Computed values

crystal	space group	theory	result
intermetallic FrEuBi	P4/nmm	r²SCAN+rVV10	convex hull distance ΔE_hull 0.0 meV per atom; ρ_calc 6.71 g/cc; DFT+SOC formation energy -0.825 eV/atom
S4Sb2Sr	Cmcm	r²SCAN+rVV10	convex hull distance ΔE_hull 74 meV per atom; cohesive energy 3.73 eV/atom; ρ_calc 4.44 g/cc; DFT+SOC formation energy -0.883 eV/atom
Ag3PS3	C2/c	r2SCAN meta-GGA	convex hull distance ΔE_hull 31 meV per atom; cohesive energy 3.18 eV/atom; ρ_calc 5.05 g/cc
barium strontium manganese sulfide (BaSr2MnS4)	Cmcm	r²SCAN+rVV10	convex hull distance ΔE_hull 41 meV per atom; cohesive energy 4.85 eV/atom; ρ_calc 3.85 g/cc
K3PO3Se	P21/m	r2SCAN meta-GGA	convex hull distance ΔE_hull 0.0 meV per atom; cohesive energy 4.21 eV/atom; ρ_calc 2.77 g/cc
CaCl9Ge2Rb3	P-3m1	r²SCAN+rVV10	convex hull distance ΔE_hull 55 meV per atom; cohesive energy 3.51 eV/atom; ρ_calc 2.91 g/cc
sodium yttrium plutonium oxide (Na2YPuO6)	R3	r²SCAN+U	convex hull distance ΔE_hull 49 meV per atom; ρ_calc 5.73 g/cc
intermetallic Ba3Ga2Bi4	C2/c	r²SCAN+rVV10	convex hull distance ΔE_hull 78 meV per atom; cohesive energy 3.28 eV/atom; ρ_calc 6.79 g/cc; DFT+SOC formation energy -0.722 eV/atom
C7H7ClCuNO2	P2_1/c	r²SCAN+rVV10	convex hull distance ΔE_hull 188 meV per atom; cohesive energy 4.88 eV/atom; ρ_calc 2.09 g/cc
C12H8MnN6O5	P-1	r²SCAN+rVV10	convex hull distance ΔE_hull 229 meV per atom; cohesive energy 5.27 eV/atom; ρ_calc 1.96 g/cc
rubidium lanthanum bismuth sulfide (Rb4La3BiS8)	R-3m	r²SCAN+rVV10	convex hull distance ΔE_hull 0.0 meV per atom; cohesive energy 4.57 eV/atom; ρ_calc 4.26 g/cc; DFT+SOC formation energy -1.854 eV/atom
Li2TlInCl6	R-3	r²SCAN+rVV10	convex hull distance ΔE_hull 20 meV per atom; cohesive energy 3.28 eV/atom; ρ_calc 3.43 g/cc; DFT+SOC formation energy -1.653 eV/atom